DFT results

| Formula | Symmetry | Method | Result |
|---|---|---|---|
| Sr$_2$Ag$_3$Ga$_5$ intermetallic | No. 115 | r2SCAN meta-GGA | unscreened Drude plasma frequency ħω_p 5.31 eV; unscreened plasma energy (minimum over polarisation directions) 3.35 eV; energy of the lowest plasmon mode 11.32 eV; localised surface plasmon Q factor (−ε$_1$/ε$_2$) for 633 nm light 0.51; solar absorptance at zero transmittance 33 %; T$_{vis}$ of a 10 nm film 27 % |
| LaAg$_3$Au intermetallic | No. 107 | r2SCAN meta-GGA | unscreened Drude plasma frequency ħω_p 4.37 eV; unscreened plasma energy (minimum over polarisation directions) 4.12 eV; energy of the lowest plasmon mode 8.04 eV; localised surface plasmon Q factor (−ε$_1$/ε$_2$) for 633 nm light 0.76; solar absorptance at zero transmittance 33 %; T$_{vis}$ of a 10 nm film 40 % |
| CaMg$_3$Ga$_2$ intermetallic | No. 71 | r2SCAN meta-GGA | unscreened Drude plasma frequency ħω_p 3.92 eV; unscreened plasma energy (minimum over polarisation directions) 3.18 eV; energy of the lowest plasmon mode 12.28 eV; localised surface plasmon Q factor (−ε$_1$/ε$_2$) for 633 nm light 0.20; solar absorptance at zero transmittance 38 %; T$_{vis}$ of a 10 nm film 15 % |
| C12H16AuS8 | P1 | r2SCAN+rVV10 | unscreened Drude plasma frequency ħω_p 1.15 eV; unscreened plasma energy (minimum over polarisation directions) 0.61 eV; energy of the lowest plasmon mode 0.80 eV; transparency window width above the plasmon energy 1.48 eV; solar absorptance at zero transmittance 86 %; T$_{vis}$ of a 10 nm film 91 % |
| zirconium telluride (ZrTe$_2$) | No. 12 | r2SCAN+rVV10 | unscreened Drude plasma frequency ħω_p 2.67 eV; unscreened plasma energy (minimum over polarisation directions) 1.44 eV; energy of the lowest plasmon mode 17.66 eV; solar absorptance at zero transmittance 58 %; T$_{vis}$ of a 10 nm film 28 %; hyperbolic bandwidth 0.13 eV |
| Sr$_2$PtAuAl$_4$ intermetallic | No. 38 | r2SCAN meta-GGA | unscreened Drude plasma frequency ħω_p 4.35 eV; unscreened plasma energy (minimum over polarisation directions) 3.60 eV; energy of the lowest plasmon mode 12.87 eV; localised surface plasmon Q factor (−ε$_1$/ε$_2$) for 633 nm light 0.32; solar absorptance at zero transmittance 43 %; T$_{vis}$ of a 10 nm film 39 % |
| ScPt$_3$Ga$_2$ intermetallic | No. 194 | r2SCAN meta-GGA | unscreened Drude plasma frequency ħω_p 4.57 eV; unscreened plasma energy (minimum over polarisation directions) 3.25 eV; energy of the lowest plasmon mode 14.24 eV; localised surface plasmon Q factor (−ε$_1$/ε$_2$) for 633 nm light 0.02; solar absorptance at zero transmittance 44 %; T$_{vis}$ of a 10 nm film 38 % |
| Co6RhPt | P-6m2 | r2SCAN meta-GGA | unscreened Drude plasma frequency ħω_p 5.60 eV; unscreened plasma energy (minimum over polarisation directions) 5.46 eV; localised surface plasmon Q factor (−ε$_1$/ε$_2$) for 633 nm light 0.28; solar absorptance at zero transmittance 31 %; T$_{vis}$ of a 10 nm film 11 %; hyperbolic bandwidth 0.00 eV |
| yttrium scandium boride (YScB$_4$) | No. 71 | r2SCAN meta-GGA | unscreened Drude plasma frequency ħω_p 5.18 eV; unscreened plasma energy (minimum over polarisation directions) 4.80 eV; energy of the lowest plasmon mode 1.34 eV; transparency window width above the plasmon energy 0.00 eV; solar absorptance at zero transmittance 53 %; T$_{vis}$ of a 10 nm film 41 % |
| LaY$_2$Mg$_3$ intermetallic | No. 123 | r2SCAN meta-GGA | unscreened Drude plasma frequency ħω_p 2.79 eV; energy of the lowest plasmon mode 11.08 eV; localised surface plasmon Q factor (−ε$_1$/ε$_2$) for 633 nm light 0.25; solar absorptance at zero transmittance 41 %; T$_{vis}$ of a 10 nm film 28 %; hyperbolic bandwidth 0.00 eV |
| La6AuSe5 | C2/m | r2SCAN+rVV10 | unscreened Drude plasma frequency ħω_p 2.12 eV; unscreened plasma energy (minimum over polarisation directions) 1.84 eV; energy of the lowest plasmon mode 11.56 eV; localised surface plasmon Q factor (−ε$_1$/ε$_2$) for 633 nm light 0.58; solar absorptance at zero transmittance 51 %; T$_{vis}$ of a 10 nm film 71 % |
| Y2InAl2 | P4/mbm | r2SCAN meta-GGA | unscreened Drude plasma frequency ħω_p 3.35 eV; energy of the lowest plasmon mode 13.22 eV; solar absorptance at zero transmittance 44 %; T$_{vis}$ of a 10 nm film 22 %; hyperbolic bandwidth 0.00 eV; mean ε2 over 800–2500 nm (interband only, no Drude term) 32 |
| barium zinc tin germanide (Ba$_2$Zn$_4$SnGe$_3$) | No. 115 | r2SCAN meta-GGA | unscreened Drude plasma frequency ħω_p 4.60 eV; unscreened plasma energy (minimum over polarisation directions) 1.27 eV; energy of the lowest plasmon mode 12.15 eV; solar absorptance at zero transmittance 44 %; T$_{vis}$ of a 10 nm film 20 %; hyperbolic bandwidth 0.43 eV |
| Sr$_2$RhCu intermetallic | No. 38 | r2SCAN meta-GGA | unscreened Drude plasma frequency ħω_p 2.30 eV; unscreened plasma energy (minimum over polarisation directions) 1.86 eV; energy of the lowest plasmon mode 6.06 eV; localised surface plasmon Q factor (−ε$_1$/ε$_2$) for 633 nm light 0.04; solar absorptance at zero transmittance 50 %; T$_{vis}$ of a 10 nm film 37 % |
| ScMgAgGa intermetallic | No. 216 | r2SCAN meta-GGA | unscreened Drude plasma frequency ħω_p 5.27 eV; energy of the lowest plasmon mode 12.68 eV; localised surface plasmon Q factor (−ε$_1$/ε$_2$) for 633 nm light 0.09; solar absorptance at zero transmittance 42 %; T$_{vis}$ of a 10 nm film 33 %; mean ε2 over 800–2500 nm (interband only, no Drude term) 25 |
| Ca$_3$Cu$_2$Sn$_3$ intermetallic | No. 12 | r2SCAN meta-GGA | unscreened Drude plasma frequency ħω_p 3.93 eV; unscreened plasma energy (minimum over polarisation directions) 3.10 eV; energy of the lowest plasmon mode 12.46 eV; localised surface plasmon Q factor (−ε$_1$/ε$_2$) for 633 nm light 0.40; solar absorptance at zero transmittance 39 %; T$_{vis}$ of a 10 nm film 34 % |